{"compound": "LaPtAl3", "space_group": "I4mm", "system": "on the lattice of SrPtAl3", "method": "r2SCAN meta-GGA", "out-of-plane (c-axis) ρλ product [10⁻¹⁶ Ω m²]": 17.08}
{"compound": "UMo13P9", "space_group": "P-6m2", "method": "r2SCAN meta-GGA", "volume-normalised absorption cross-section of a small spherical particle in water over 400–700 nm [μm²/μm³]": 12, "volume-normalised absorption cross-section of a small spherical particle in water over 700–1350 nm [μm²/μm³]": 4.0}